Simulation summary

Cr3Si-type Nb₃Sb
functional: r2SCAN
work of adhesion to MgO(001) by r2SCAN: 1.20 J/m²
wetting ratio with MgO(001) by r2SCAN: 0.29